First-principles data

* La6Cu6O17 (C2/m): r2SCAN+rVV10 density 6.10 g/cm3, decomposition energy ΔE_d (compound minus competing phases) 92 meV/atom, cohesive energy of the solid 5.68 eV per atom, total density of states (TDOS) at E_F 0.14 per eV per atom
* a-PbO-Bi2O3-Ga2O3 (25 mol% Bi2O3 and 17.9 mol% Ga2O3, balance PbO): r2SCAN+rVV10 (remark: a learned potential made the glass) density 7.75 g/cm3